DFT results

r2SCAN+rVV10 run on NpHfS4 (space group C2/m) finished: electron effective mass = 4.10 electron masses